When hexacelsian (BaAl2Si2O8) in P-3 is calculated with r2SCAN, the r²SCAN bandgap excluding SOC is 5.58 eV.
When IrAsS in Pca21 is calculated with r2SCAN, the r²SCAN bandgap excluding SOC is 1.67 eV.
When Sr2CuNSe in P4/mmm is calculated with r2SCAN, the r²SCAN bandgap excluding SOC is 0.13 eV.
We ran r2SCAN on PtP2O7 in P21/c and found that its r²SCAN bandgap excluding SOC is 1.99 eV.